Computed values

[HSE06] Ca3Cu3(PO4)4 in P2_1/c, #14: calculated smallest valence-to-conduction band separation at the same k-point = 3.99 eV
[r2SCAN] Na3Ca3AlP4 in P6_3mc, #186, (11-20) face, terminated by Na (out of NaCaP) over CaP (out of NaCaP) and NaCaAlP2, from the bulk band edges: surface IP = 2.6 eV
[derived from DFT (r2SCAN)] omeiite (OsAs2) in Pnnm: band gap of the r2SCAN starting point for G0W0 = 0.82 eV
[r2SCAN+U] KVHSe2O7 in P21/m: antiferromagnetic transition temperature = 2.8 K, T_MFA = 8.8 K, Curie–Weiss temperature = -6.1 K, bandwidth of the spin-wave dispersion = 5.3 meV, max. magnon speed = 3.1 km s⁻¹